First-principles data

## antimony selenide bromide in Pnma
r2SCAN+rVV10 results
static dielectric constant: 66